Computed values

## TlGeIBr2 in Cm
r2SCAN+rVV10 results
conduction-band density-of-states effective mass: 0.58 m0
conduction band effective density of states N_c at 300 K: 1.1e+19 per cm³
spacing of the two lowest CBs: 0.28 eV
hole effective mass: 0.13 m0
density of states effective mass of holes: 0.13 m0
valence band effective density of states N_v at 300 K: 1.1e+18 per cm³

## monoclinic Rb2Os3O5Cl7 in C2/c
r2SCAN results
absolute local spin moment on O including SOC: 0.12 Bohr magnetons

## NiAu4Zn2 in I4/mmm
r2SCAN results
stiffness matrix element C11: 217 GPa
stiffness matrix element C12: 107 GPa
stiffness matrix element C13: 114 GPa
stiffness matrix element C33: 156 GPa
stiffness matrix element C44: 58.7 GPa
stiffness matrix element C66: 34.5 GPa

## SrHg2O2Cl2 in P21/c, Hg vacancy, site 4e at 0.4 0.67 0.37
r2SCAN with HSE06 band edges results
(2+/+) CTL above the VBM: 0.83 eV
(2+/+) CTL below the CBM: 2.25 eV
(−/2−) CTL above the VBM: 1.90 eV
(−/2−) CTL below the CBM: 1.18 eV

## orthorhombic Fe3Rh4Al in Pmmm
r2SCAN results
iron 3d density of states at the Fermi energy per eV per iron atom: 1.15
rhodium 4d density of states at the Fermi energy per eV per rhodium atom: 0.24
aluminum 3p density of states at the Fermi energy per eV per aluminum atom: 0.11

## monoclinic Tl2CrNp2S6 in C2/m
r2SCAN+rVV10 results
magnetic moment: 0.9 μB per atom

## hexagonal MnCoGe, Ga_Co center, 1/12 substitution
PBEsol results
density of states within about 0.4 eV of the Fermi energy: 0.782 states/eV per atom
spin polarization near the Fermi level: -12.96 %
total magnetic moment per cell: 32.23 Bohr magnetons
largest atomic spin magnetic moment: 2.499 Bohr magnetons

## trigonal NiCu3Ag2 in P-3m1, under uniaxial strain of +2% in the [0001] direction
HSE06 results
theoretical band gap: 0.0 eV

## Fm-3m Al(111) on P-31m Li2ZrF6(10-11), fit 4
r2SCAN+rVV10 results
closest atomic contact across the interface: 1.99 Å
interface dipole Δ: 0.740 eV

## orthorhombic CaLaSn2 in Amm2
r2SCAN results
mean ε2 over 800–2500 nm (interband only, no Drude term): 19

## orthorhombic UFeSi in Pnma
r2SCAN results
incompressibility: 88 GPa

## monoclinic TaMo3 in P2_1/m
r2SCAN results
5d orbital population per Ta atom (occupied states): 3.9
DOS-weighted average of E − E_F over occupied Ta 5d states: -2.53 eV
4d orbital population per Mo atom (occupied states): 5.2
DOS-weighted average of E − E_F over occupied Mo 4d states: -2.61 eV